Formula, Space group, System, Functional, Remark, Result
Ca2MnBr6, R-3, -, rev-vdW-DF2, -, shear modulus (VRH average) 9.22 GPa; VRH Young's modulus 23.45 GPa; elastic stiffness c11 43.86 GPa; elastic stiffness c12 12.44 GPa; elastic stiffness c13 8.28 GPa; elastic stiffness c33 20.23 GPa
RbLiSnCl6, P312, -, DFT (PBEsol), -, shear modulus (VRH average) 6.23 GPa; VRH Young's modulus 16.26 GPa; elastic stiffness c11 26.02 GPa; elastic stiffness c12 10.73 GPa; elastic stiffness c13 9.33 GPa
SrMg2SnGe, P4/mmm, 2 + 2 superlattice, PET-OMat-S (machine-learned potential), -, shear modulus (VRH average) 21.86 GPa; VRH Young's modulus 55.43 GPa; νH 0.268; polycrystalline P-wave velocity 4.075 km s⁻¹; isotropic aggregate VS 2.295 km s⁻¹; Debye temperature (elastic) 255.9 K
Mg2Y3Sn, P-3m1, -, SevenNet-l3i5 (machine-learned potential), -, shear modulus (VRH average) 17.86 GPa; VRH Young's modulus 47.65 GPa; elastic stiffness c11 81.65 GPa; elastic stiffness c12 37.60 GPa; elastic stiffness c13 27.74 GPa; elastic stiffness c33 81.91 GPa
Ti5NbC2N4, Amm2, -, MACE-MPA-0 (machine-learned potential), -, shear modulus (VRH average) 99.20 GPa; VRH Young's modulus 260.6 GPa; νH 0.314; polycrystalline P-wave velocity 8.320 km s⁻¹; isotropic aggregate VS 4.336 km s⁻¹; Debye temperature (elastic) 653.2 K
HgZn5S5Se, P3m1, -, Stillinger-Weber (force field), -, shear modulus (VRH average) 27.47 GPa; VRH Young's modulus 74.17 GPa; elastic stiffness c11 119.0 GPa; elastic stiffness c12 62.25 GPa; elastic stiffness c13 62.31 GPa; elastic stiffness c33 131.1 GPa
Y2AgC, R-3m, -, MACE-MPA-0 (machine-learned potential), -, shear modulus (VRH average) 29.54 GPa; VRH Young's modulus 76.94 GPa; elastic stiffness c11 127.2 GPa; elastic stiffness c12 48.32 GPa; elastic stiffness c13 42.61 GPa; elastic stiffness c33 79.10 GPa
CaLaAg2Pb2, P-3m1, -, MACE-MPA-0 (machine-learned potential), -, shear modulus (VRH average) 22.93 GPa; VRH Young's modulus 57.43 GPa; elastic stiffness c11 89.02 GPa; elastic stiffness c12 35.22 GPa; elastic stiffness c13 21.44 GPa; elastic stiffness c33 42.87 GPa
Cd2ScPd2, C2/m, -, MACE-MPA-0 (machine-learned potential), doubtful: the cell is unstable against strain in DFT, shear modulus (VRH average) 18.19 GPa; VRH Young's modulus 50.89 GPa; νH 0.399; polycrystalline P-wave velocity 3.528 km s⁻¹; isotropic aggregate VS 1.448 km s⁻¹; Debye temperature (elastic) 184.6 K
C6H8Br4Hg2N2, P-1, at the lattice parameters of C6H8Cl4Hg2N2, rVV10, -, shear modulus (VRH average) 6.03 GPa; VRH Young's modulus 16.74 GPa; νH 0.389
NaAg3ZrS4, P-43m, -, MACE-MPA-0 (machine-learned potential), -, shear modulus (VRH average) 13.87 GPa; VRH Young's modulus 36.34 GPa; elastic stiffness c11 56.81 GPa; elastic stiffness c12 19.48 GPa; elastic stiffness c44 11.35 GPa; maximum zone-centre phonon frequency ω_max of the modelled cell 345.9 1/cm
Ga3PAsBi, Imm2, -, DFT (PBEsol), -, shear modulus (VRH average) 31.44 GPa; VRH Young's modulus 80.46 GPa; νH 0.280; polycrystalline P-wave velocity 4.161 km s⁻¹; isotropic aggregate VS 2.302 km s⁻¹; Debye temperature (elastic) 263.1 K
YZrPt6, P4/mmm, -, MACE-MPA-0 (machine-learned potential), -, shear modulus (VRH average) 88.30 GPa; VRH Young's modulus 232.4 GPa; elastic stiffness c11 299.3 GPa; elastic stiffness c12 165.4 GPa; elastic stiffness c13 164.7 GPa; elastic stiffness c33 305.7 GPa
BiTaO4, Cmc21, -, r2SCAN meta-GGA, -, shear modulus (VRH average) 43.98 GPa; VRH Young's modulus 112.9 GPa; νH 0.284; polycrystalline P-wave velocity 4.017 km s⁻¹; isotropic aggregate VS 2.207 km s⁻¹
Ba2Sn3O8, C2/m, -, MACE-MPA-0 (machine-learned potential), -, shear modulus (VRH average) 34.03 GPa; VRH Young's modulus 90.89 GPa; νH 0.335; polycrystalline P-wave velocity 4.875 km s⁻¹; isotropic aggregate VS 2.426 km s⁻¹; Debye temperature (elastic) 316.7 K
Sr2CuAu3Sn4, P1, -, SevenNet-0 (machine-learned potential), -, shear modulus (VRH average) 11.25 GPa; VRH Young's modulus 31.60 GPa; maximum zone-centre phonon frequency ω_max of the modelled cell 152.2 1/cm; excess enthalpy over a mechanical mixture of C2/m SrCu2Sn2 and C2/m SrAu2Sn2 2.259 meV atom⁻¹; νH 0.404; polycrystalline P-wave velocity 2.867 km s⁻¹
CaP2GeO6, R-3, at the lattice parameters of CaB2GeO6, MACE-MPA-0 (machine-learned potential), -, shear modulus (VRH average) 23.89 GPa; VRH Young's modulus 68.76 GPa; elastic stiffness c11 349.1 GPa; elastic stiffness c12 211.2 GPa; elastic stiffness c13 115.1 GPa; elastic stiffness c33 214.8 GPa
BaYMn4P4, P4/mmm, -, HSE06 hybrid DFT, doubtful, shear modulus (VRH average) 31.64 GPa; VRH Young's modulus 80.24 GPa; elastic stiffness c11 131.8 GPa; elastic stiffness c12 39.16 GPa; elastic stiffness c13 27.63 GPa; elastic stiffness c33 82.74 GPa
Hf2OSe, R3m, -, MACE-MPA-0 (machine-learned potential), -, shear modulus (VRH average) 50.75 GPa; VRH Young's modulus 138.0 GPa; elastic stiffness c11 271.2 GPa; elastic stiffness c12 124.7 GPa; elastic stiffness c13 138.6 GPa; elastic stiffness c33 168.3 GPa
Ta3V2CN4, P-6m2, -, PET-OMat-S (machine-learned potential), -, shear modulus (VRH average) 208.0 GPa; VRH Young's modulus 516.3 GPa; elastic stiffness c11 625.7 GPa; elastic stiffness c12 180.8 GPa; elastic stiffness c13 156.7 GPa; elastic stiffness c33 756.5 GPa
W2SeO5, I4/mmm, -, PET-OMAD-S (machine-learned potential), -, shear modulus (VRH average) 95.84 GPa; VRH Young's modulus 247.2 GPa; maximum zone-centre phonon frequency ω_max of the modelled cell 887.0 1/cm; νH 0.290; polycrystalline P-wave velocity 6.819 km s⁻¹; isotropic aggregate VS 3.710 km s⁻¹
Ca4Co3Ir3Pb2, R-3m, superlattice with 1/1 periodicity, MACE-MPA-0 (machine-learned potential), -, shear modulus (VRH average) 33.92 GPa; VRH Young's modulus 90.57 GPa; elastic stiffness c11 157.0 GPa; elastic stiffness c12 77.65 GPa; elastic stiffness c13 64.30 GPa; elastic stiffness c33 113.0 GPa
MgCd2ZnSe4, P-42m, -, PET-OMAD-S (machine-learned potential), -, shear modulus (VRH average) 17.28 GPa; VRH Young's modulus 46.68 GPa; elastic stiffness c11 66.36 GPa; elastic stiffness c12 45.07 GPa; elastic stiffness c13 45.09 GPa; elastic stiffness c33 64.35 GPa
NiHgF6, R-3, -, DFT (PBEsol), -, shear modulus (VRH average) 13.60 GPa; VRH Young's modulus 35.46 GPa; elastic stiffness c11 44.90 GPa; elastic stiffness c12 11.41 GPa; elastic stiffness c13 27.65 GPa
Ti3Rh2Cu, P-3m1, -, MACE-MPA-0 (machine-learned potential), -, shear modulus (VRH average) 22.11 GPa; VRH Young's modulus 63.46 GPa; elastic stiffness c11 223.9 GPa; elastic stiffness c12 145.8 GPa; elastic stiffness c13 122.2 GPa; elastic stiffness c33 236.9 GPa
Sr3Zn3SeTeS4, C2, -, PET-MAD-S 1.6 (machine-learned potential), -, shear modulus (VRH average) 31.48 GPa; VRH Young's modulus 79.74 GPa; νH 0.267; polycrystalline P-wave velocity 4.694 km s⁻¹; isotropic aggregate VS 2.648 km s⁻¹; Debye temperature (elastic) 302.1 K
Zn2Pd6B, Fm-3m, at the lattice parameters of Mg2Pd6B, PET-MAD-S 1.6 (machine-learned potential), -, shear modulus (VRH average) 48.90 GPa; VRH Young's modulus 129.7 GPa; elastic stiffness c11 181.3 GPa; elastic stiffness c12 96.38 GPa; elastic stiffness c44 53.75 GPa; νH 0.327
Au8Ag3, C2/m, -, EAM (force field), -, shear modulus (VRH average) 31.99 GPa; VRH Young's modulus 89.77 GPa; νH 0.403; polycrystalline P-wave velocity 3.398 km s⁻¹; isotropic aggregate VS 1.369 km s⁻¹; Debye temperature (elastic) 180.2 K
Hf3GaN2, P63/mmc, -, MACE-MPA-0 (machine-learned potential), -, shear modulus (VRH average) 94.95 GPa; VRH Young's modulus 240.8 GPa; elastic stiffness c11 300.1 GPa; elastic stiffness c12 107.6 GPa; elastic stiffness c13 123.8 GPa; elastic stiffness c33 251.1 GPa
NbTiN, P4/nmm, -, MACE-MPA-0 (machine-learned potential), -, shear modulus (VRH average) 97.40 GPa; VRH Young's modulus 251.9 GPa; elastic stiffness c11 326.7 GPa; elastic stiffness c12 182.9 GPa; elastic stiffness c13 115.4 GPa; elastic stiffness c33 349.7 GPa
Ru2Ni, Cmcm, -, MACE-MPA-0 (machine-learned potential), -, shear modulus (VRH average) 135.8 GPa; VRH Young's modulus 349.3 GPa; νH 0.286; polycrystalline P-wave velocity 6.408 km s⁻¹; isotropic aggregate VS 3.506 km s⁻¹; Debye temperature (elastic) 494.1 K
AgZn5, Cmmm, -, PET-OMAD-S (machine-learned potential), -, shear modulus (VRH average) 13.85 GPa; VRH Young's modulus 39.87 GPa; relative energy E_rel (reference: P-62m structure) 25.82 meV atom⁻¹; νH 0.440; polycrystalline P-wave velocity 3.919 km s⁻¹; isotropic aggregate VS 1.287 km s⁻¹